Formula  Theory  ⟨mh*⟩ [m_0]
double perovskite Tl₂NiMnO₆  r2SCAN+U, averaged at 300 K  1.52